Calculated properties

According to HSE06 hybrid DFT, TiPdP (P-62m, no. 189) (lattice parameters set to ScPdP values) has a density of states N(E) averaged over approximately EF ± 0.2 eV of 0.541 states/eV per atom.